DFT results

| Formula | Symmetry | Method | Unit cell volume [Å³] | Number of formula units Z | Volume per atom [Å³] |
|---|---|---|---|---|---|
| orthorhombic Ag₂HgSnSe₄ | Pmn2₁, no. 31 | SOGGA | 431.8 | 2 | 26.99 |